DFT results

PET-OMAD-S (machine-learned potential) predicts that intermetallic BeRuTi2 [P4/mmm, no. 123] has a mean coefficient of linear thermal expansion at T = 300 K of 8.749 10⁻⁶/K, a Grüneisen γ(300 K) of 1.576, a Cp (300 K) of 88.44 J/(mol K) and a S_298.15 of 98.64 J/(mol K).
r2SCAN predicts that the nickel palladium oxide NiPd3O4 [Fmmm, no. 69] has a mean coefficient of linear thermal expansion at T = 300 K of 5.189 10⁻⁶/K, a Grüneisen γ(300 K) of 1.043, a Cp (300 K) of 153.52 J/(mol K) and a S_298.15 of 154.24 J/(mol K).